formula & space group & method & remark & result \\
\hline
Ag4In4Te3Se5 & P1 & PET-OMat-S (machine-learned potential) & - & cell volume (16 atoms) 498.8 Å³ \\
GeMo$_8$Si$_3$ & P422 & HSE06 & - & cell volume 173.1 Å³; number of atoms in the cell 12 \\
Al$_2$AsGa$_3$Sb$_4$ & Imm2 & PBEsol & - & cell volume 550.3 Å³; number of formula units Z 2; volume per atom 27.51 Å³ \\
BCo$_3$O$_5$ & Pbam & r²SCAN+U & - & cell volume (36 atoms) 331.6 Å³ \\
BaHf4Se8 & R-3m & r2SCAN & - & cell volume (hexagonal axes, 39 atoms) 1160 Å³; volume per atom 29.75 Å³ \\
CNb$_2$ & P$\bar{3}$m1 & AM05 & - & cell volume 41.70 Å³; number of atoms in the cell 3; volume per atom 13.90 Å³ \\
Be$_2$S$_4$Si & P2$_1$ & r²SCAN+rVV10 & - & cell volume 714.4 Å³; number of formula units Z 6; volume per atom 17.01 Å³ \\
Co$_3$O$_6$Pd$_2$Pt & C2/m & PBEsol & - & cell volume 241.8 Å³; number of formula units Z 2 \\
AsCaRb & P4/nmm & LDA & - & cell volume (6 atoms) 194.6 Å³ \\
rhombohedral CdO$_3$Ti & - & optB86b-vdW & - & cell volume (hexagonal axes) 356.4 Å³; number of atoms in the cell 30 \\
C$_4$Cr$_3$Ti$_3$ & P3m1 & HSE06 & doubtful & cell volume (Z = 1) 116.3 Å³ \\
F$_2$Fe & C2/m & r²SCAN+U+rVV10 & - & cell volume (18 atoms) 215.6 Å³ \\
Ag3Bi & Pm-3m & LDA & - & cell volume (Z = 1) 75.61 Å³ \\
Fe$_2$ScTi & Fm$\bar{3}$m & r2SCAN & - & cell volume (16 atoms) 243.4 Å³; volume per atom 15.21 Å³ \\
Ga$_{16}$PdSe$_{16}$Sr$_7$Te$_{16}$ & C2 & HSEsol & - & cell volume 3255 Å³; number of atoms in the cell 112 \\
NdZn5 & P6/mmm & r2SCAN & - & cell volume 103.4 Å³; number of atoms in the cell 6 \\